Crystal & Space group & Method & Result \\
\hline
Hf2TaN2 & R-3m, #166 & OFR2 & unit-cell volume (hexagonal axes) 198.3 Å³; number of atoms in the cell 15 \\
BeMg2O3 & Imm2, #44 & PET-OMat-S (machine-learned potential) & unit-cell volume 124.2 Å³; number of formula units Z 2 \\
Sc2TiO5 & Cmc21 & r²SCAN & unit-cell volume 399.9 Å³; number of atoms in the cell 32 \\
Sc4As3P & Pm-3m & PET-OMat-S (machine-learned potential) & unit-cell volume 161.8 Å³; number of atoms in the cell 8 \\